- HfTi3P2 [I4mm]: HSE cell volume V (12 atoms) 183.2 Å³